{"compound": "wurtzite magnesium selenide", "space_group": "No. 186", "method": "DFT-LDA", "unit-cell volume [Å³]": 101.1, "number of formula units Z": 2}
{"compound": "orthorhombic CaScPO", "space_group": "No. 51", "method": "HSE", "unit-cell volume (Z = 2) [Å³]": 157.4}
{"compound": "tetragonal chromium(III) nitride", "space_group": "No. 139", "method": "GGA-PBE", "unit-cell volume [Å³]": 35.53, "number of atoms in the cell": 4}
{"compound": "hexagonal Mn3Fe3Sn2", "space_group": "No. 187", "method": "GGA-PBEsol", "unit-cell volume (Z = 1) [Å³]": 105.8}